Computed values

Compound & Symmetry & Functional & Result \\
\hline
SnGe3 & Pmn21 & DFT-r2SCAN & unit cell volume 205.7 Å³; number of formula units Z 2 \\
ZnMoSe4 & P2/c & DFT-PBEsol & unit cell volume (Z = 2) 258.8 Å³; volume per atom 21.57 Å³ \\
Ca2MgIrO6 & P21/c & DFT-r2SCAN & unit cell volume (Z = 2) 229.4 Å³ \\
NbOBr2 & C2 & DFT (LDA) & unit cell volume (Z = 4) 348.9 Å³ \\
CaRhIn4 & Pmma & DFT-r2SCAN & unit cell volume 276.1 Å³; number of formula units Z 2 \\
Tl2SiF6 & Fm-3m & SevenNet-0 (machine-learned potential) & unit cell volume 649.5 Å³; number of atoms in the cell 36 \\
MgHgCdS3 & Imm2 & DFT-r2SCAN & unit cell volume 295.7 Å³; number of formula units Z 2; volume per atom 24.64 Å³ \\
SnGe2STe2 & P3m1 & DFT-PBEsol & unit cell volume 152.7 Å³; number of formula units Z 1 \\
Rh6Zn5B & Immm & DFT-PBEsol & unit cell volume (Z = 2) 301.6 Å³; volume per atom 12.57 Å³ \\
MgHg4S3Se2 & R3m & DFT-HSE06 & unit cell volume (hexagonal axes) 799.4 Å³; number of formula units Z 3; volume per atom 26.65 Å³ \\
rutile GeO2 & - & DFT (LDA) & unit cell volume 55.13 Å³; number of formula units Z 2 \\
CdI2-type MgI2 & P-3m1 & optB86b-vdW & unit cell volume (3 atoms) 102.6 Å³; volume per atom 34.21 Å³ \\
SrPt3Sb & I4mm & DFT-r2SCAN & unit cell volume 211.4 Å³; number of formula units Z 2 \\
RuMo3CN & Imm2 & DFT-PBEsol & unit cell volume 142.2 Å³; number of atoms in the cell 12 \\
Rb6MoP4 & P63mc & r²SCAN+rVV10 & unit cell volume 762.7 Å³; number of atoms in the cell 22 \\
Sr2YSbO6 & Fm-3m & DFT-PBE & unit cell volume (40 atoms) 587.4 Å³ \\
NbMoCN & P3m1 & PET-OMat-S (machine-learned potential) & unit cell volume (8 atoms) 87.00 Å³ \\
TiSe2Br2 & C2/m & rVV10 & unit cell volume 516.7 Å³; number of formula units Z 4 \\
LaCoO3 & R-3c & DFT-PBEsol & unit cell volume (hexagonal axes) 323.8 Å³; number of formula units Z 6; volume per atom 10.79 Å³ \\
ErSb2O4Cl & P4/mmm & MACE-MPA-0 (machine-learned potential) & unit cell volume (8 atoms) 123.3 Å³ \\
C6H6INO & P21 & SevenNet-l3i5+D3(BJ) (machine-learned potential) & unit cell volume 337.0 Å³; number of formula units Z 2 \\
Au2NiSn & P4/nmm & BEEF-vdW & unit cell volume (8 atoms) 142.1 Å³ \\
Ca15Mg6Sb4As2S12 & C2/m & r²SCAN+rVV10 & unit cell volume 1894 Å³; number of atoms in the cell 78; volume per atom 24.28 Å³ \\
RuAuNi4Si6 & Pmm2 & DFT-PBEsol & unit cell volume 148.5 Å³; number of formula units Z 1 \\